compound & symmetry & functional & largest lasting moment of a d shell in the paramagnet [μB] & largest instantaneous moment of a d shell [μB] & mass enhancement of the quasiparticles \\
\hline
Ni₂W & No. 71 & PBEsol+DMFT & 0.054 & 1.046 & 1.200 \\